Computed values

Calculations on NaLi₂VS₂Se₂ in Cmm2, #35 with PET-MAD-S 1.6 (machine-learned potential) yield a conventional cell volume (16 atoms) of 495.2 Å³.
Calculations on Fe₆CoNi in Amm2, #38 with PET-OMat-S (machine-learned potential) yield a conventional cell volume (Z = 2) of 184.3 Å³.
Calculations on C4H8N3O4As in P1 with r2SCAN+D3(BJ) yield a conventional cell volume of 192.0 Å³ and a number of formula units Z of 1.
Calculations on YPd5Se in P4/mmm with BEEF-vdW yield a conventional cell volume of 127.0 Å³ and a number of formula units Z of 1.
With DFT-PBEsol, we obtain for MnCu₁₄Al in P4/mmm, #123 a conventional cell volume (Z = 1) of 186.3 Å³.
With DFT-r2SCAN, we obtain for HfNb₂Al in P2₁/m, #11 a conventional cell volume of 149.6 Å³, a number of atoms in the cell of 8 and a volume per atom of 18.70 Å³.
Calculations on CsRb₄F₅ in C2/m, #12 with MACE-MPA-0 (machine-learned potential) yield a conventional cell volume (20 atoms) of 487.6 Å³ and a volume per atom of 24.38 Å³.
With spline MEAM (force field), we obtain for open-framework Si (Si24) in Cmcm a conventional cell volume of 504.3 Å³ and a number of atoms in the cell of 24.
With DFT-r2SCAN, we obtain for Ti₆Ni₄InGa in I4/mmm, #139 a conventional cell volume of 352.6 Å³ and a number of formula units Z of 2.
With DFT-r2SCAN, we obtain for InGaAlAs₃ in P6₃mc, #186 a conventional cell volume of 295.8 Å³ and a number of formula units Z of 2.
Calculations on Ba2AgAs in Fm-3m with r2SCAN+rVV10 yield a conventional cell volume of 506.1 Å³ and a number of formula units Z of 4.
With MACE-MPA-0 (machine-learned potential), we obtain for BeCo₂Si in Fm3̄m, #225 a conventional cell volume (16 atoms) of 153.2 Å³.
With r2SCAN+rVV10, we obtain for Ca2BrCl3 in P42nm a conventional cell volume of 316.8 Å³ and a number of atoms in the cell of 12.
Calculations on rock-salt LaN with DFT-PBEsol yield a conventional cell volume of 144.9 Å³ and a number of atoms in the cell of 8.
With DFT-PBE, we obtain for B₂S₃-I (remark: it relaxed far from the starting structure) a conventional cell volume of 1069 Å³, a number of atoms in the cell of 40 and a volume per atom of 26.73 Å³.
Calculations on TaNbSb₂O₁₀ in Pm, #6 with MACE-MPA-0+D3(BJ) (machine-learned potential) yield a conventional cell volume of 197.7 Å³ and a number of formula units Z of 1.